Simulation summary

Within r2SCAN+rVV10, a film of MoO$_{2}$(100) (P4$_{2}$/mnm) on CdSe(10$\bar{1}$0) (P6$_{3}$mc) is found to have a minimum interfacial distance of 2.25 angstrom and an interfacial dipole energy of 0.720 eV.
Within r2SCAN+rVV10, a film of Al(100) (Fm$\bar{3}$m) on ThOTe(001) (P4/nmm) is found to have a minimum interfacial distance of 2.97 angstrom and an interfacial dipole energy of -0.377 eV.